Calculated properties

DFT (r2SCAN) gives Ba2SnPbO6 (P4/mmm) a conventional cell volume of 149.4 Å³, a number of formula units Z of 1 and a volume per atom of 14.94 Å³. DFT (r2SCAN) predicts that tetragonal ordered Rb<sub>0.5</sub>K<sub>0.5</sub>NbO<sub>3</sub> (P4/mmm, #123) has a unit cell volume (10 atoms) of 129.8 Å³. SevenNet-0 (machine-learned potential) predicts that tetragonal calcium rhodium cobalt phosphide (CaRhCoP<sub>2</sub>) (I-4m2, #119) has a conventional cell volume (Z = 2) of 150.7 Å³ and a volume per atom of 15.07 Å³. r2SCAN+U predicts that tetragonal TiGeVO<sub>6</sub> (P-42<sub>1</sub>m, #113) has a cell volume V of 355.3 Å³ and a number of formula units Z of 4. DFT (PBE) gives orthorhombic lead ruthenium selenide (PbRuSe<sub>4</sub>) (Cmmm, #65) a volume of the conventional unit cell of 323.8 Å³ and a number of formula units Z of 2. MACE-MPA-0 (machine-learned potential) gives trigonal Cd<sub>2</sub>HgS<sub>2</sub>Se (P3m1, #156) a volume of the conventional unit cell (6 atoms) of 167.1 Å³ and a volume per atom of 27.86 Å³. MACE-MPA-0 (machine-learned potential) gives tetragonal yttrium rhodium gallium germanide (YRh<sub>2</sub>GaGe) (P4/nmm, #129) a unit-cell volume of 179.3 Å³ and a number of atoms in the cell of 10. rev-vdW-DF2 predicts that monoclinic PdAs<sub>2</sub>S<sub>6</sub> (C2/m, #12) has a cell volume V of 356.2 Å³ and a number of atoms in the cell of 18. DFT (r2SCAN) predicts that tetragonal titanium molybdenum nitride (Ti<sub>4</sub>MoN<sub>4</sub>) (I4/m, #87) has a volume of the unit cell (Z = 2) of 187.0 Å³. rVV10 predicts that tetragonal CdGePb<sub>2</sub>O<sub>4</sub> (I4mm, #107) has a unit cell volume of 889.5 Å³ and a number of atoms in the cell of 48. GFN1-xTB (tight binding) predicts that rhombohedral Ga<sub>4</sub>PAs<sub>3</sub> (R3m, #160) has a cell volume (hexagonal axes) of 566.5 Å³, a number of formula units Z of 3 and a volume per atom of 23.60 Å³. AM05 gives cubic Cs<sub>2</sub>SiH<sub>6</sub> (Fm-3m, #225) a cell volume V (Z = 4) of 608.5 Å³.